Computed values

wurtzite manganese selenide by DFT-r2SCAN => electron effective mass in the ab plane 2.0 mₑ, electron mass parallel to the c-axis 2.1 mₑ